PtNb2S6 [P1] was studied in r2SCAN+D3(BJ), where its unit-cell volume equals 350.0 Å³, its number of formula units Z equals 2 and its volume per atom equals 19.44 Å³. TiNbSiC [No. 187] was studied in DFT-r2SCAN, where its volume of the unit cell equals 106.8 Å³ and its number of atoms in the cell equals 8. Within DFT-r2SCAN, Sr<sub>4</sub>Ru<sub>2</sub>CoNiSi<sub>4</sub> [No. 1] is found to have a volume of the unit cell (24 atoms) of 579.9 Å³. BaSr3Ir8Cu2Sb6 [Fmm2] was studied in DFT-PBEsol, where its unit-cell volume (80 atoms) equals 1660 Å³ and its volume per atom equals 20.74 Å³.